First-principles data

When RhCu2Te4 (Imma) is calculated with r2SCAN meta-GGA, the E_hull is 60 meV atom⁻¹, the crystal binding energy relative to isolated atoms is 3.38 eV per atom, the total DOS at the Fermi energy is 0.58 per eV per atom, the band value of the electronic specific heat coefficient is 9.66 mJ/(mol K²), the crystal density is 7.33 g cm⁻³ and the formation energy per atom including spin-orbit coupling is -0.193 eV per atom.

We ran PET-OMAD-S (machine-learned potential) on Sc4Sb3As (Pm-3m) (remark: doubtful: differences from other cells or methods may come from unequal k-meshes, smearings or other settings) and found that its mean linear expansion coefficient α at 300 K is 10.98 ppm/K, its mode-averaged Grüneisen parameter at T = 300 K is 1.437, its heat capacity at 300 K under constant pressure is 191.84 J/(mol K) and its 298.15 K entropy is 279.92 J/(mol K).

When NiGeP (P21/c) is calculated with r2SCAN meta-GGA, the E_hull is 47 meV atom⁻¹, the crystal binding energy relative to isolated atoms is 4.25 eV per atom, the total DOS at the Fermi energy is 0.13 per eV per atom, the band value of the electronic specific heat coefficient is 0.90 mJ/(mol K²) and the crystal density is 6.23 g cm⁻³.

We ran r2SCAN meta-GGA on NiZrBC (P4/nmm) and found that its E_hull is 0.0 meV atom⁻¹, its crystal binding energy relative to isolated atoms is 6.74 eV per atom, its total DOS at the Fermi energy is 0.48 per eV per atom, its band value of the electronic specific heat coefficient is 4.48 mJ/(mol K²) and its crystal density is 6.73 g cm⁻³.

We ran r2SCAN meta-GGA on Sn2In2BaLi2 (R-3m) and found that its E_hull is 0.0 meV atom⁻¹, its crystal binding energy relative to isolated atoms is 2.90 eV per atom, its total DOS at the Fermi energy is 0.11 per eV per atom, its band value of the electronic specific heat coefficient is 1.75 mJ/(mol K²), its crystal density is 5.47 g cm⁻³ and its formation energy per atom including spin-orbit coupling is -0.540 eV per atom.

We ran r2SCAN meta-GGA on AgCu2TaS4 (P-42m) and found that its CV at 50 K is 59.2 J/(mol K), its CV at 100 K is 112.8 J/(mol K), its CV at 200 K is 164.0 J/(mol K), its CV at 298 K is 181.6 J/(mol K), its CV at 600 K is 194.4 J/(mol K) and its CV at 1000 K is 197.6 J/(mol K).

When Ir2LaO6 (P-31m) is calculated with r2SCAN meta-GGA, the vibrational entropy at 50 K is 19.8 J/(mol K), the vibrational entropy at 100 K is 56.7 J/(mol K), the vibrational entropy at 200 K is 129.6 J/(mol K), the vibrational entropy at 298 K is 192.6 J/(mol K), the vibrational entropy at 600 K is 328.5 J/(mol K) and the vibrational entropy at 1000 K is 438.3 J/(mol K).

When Y3Ca (P-6m2) is calculated with r2SCAN meta-GGA, the E_hull is 39 meV atom⁻¹, the crystal binding energy relative to isolated atoms is 3.57 eV per atom, the total DOS at the Fermi energy is 0.72 per eV per atom, the band value of the electronic specific heat coefficient is 6.80 mJ/(mol K²) and the crystal density is 3.61 g cm⁻³.

When ScNbMnFe (P42/mmc) is calculated with PBEsol+DMFT, the electronic specific-heat coefficient γ is 18.992 mJ/(mol K²).

We ran r2SCAN meta-GGA on Cr2YSi2 (I4/mmm) and found that its vibrational entropy at 50 K is 6.0 J/(mol K), its vibrational entropy at 100 K is 31.0 J/(mol K), its vibrational entropy at 200 K is 85.0 J/(mol K), its vibrational entropy at 298 K is 127.0 J/(mol K), its vibrational entropy at 600 K is 208.5 J/(mol K) and its vibrational entropy at 1000 K is 271.0 J/(mol K).

When Y3Ir2Ge3 (Cmcm) is calculated with r2SCAN meta-GGA, the E_hull is 0.0 meV atom⁻¹, the crystal binding energy relative to isolated atoms is 5.80 eV per atom, the total DOS at the Fermi energy is 0.38 per eV per atom, the band value of the electronic specific heat coefficient is 7.20 mJ/(mol K²), the crystal density is 8.96 g cm⁻³ and the formation energy per atom including spin-orbit coupling is -1.013 eV per atom.

When Ga2Zn4Hf3 (C2/m) is calculated with r2SCAN meta-GGA, the E_hull is 1 meV atom⁻¹, the crystal binding energy relative to isolated atoms is 3.81 eV per atom, the total DOS at the Fermi energy is 0.34 per eV per atom, the band value of the electronic specific heat coefficient is 7.20 mJ/(mol K²), the crystal density is 10.45 g cm⁻³ and the formation energy per atom including spin-orbit coupling is -0.401 eV per atom.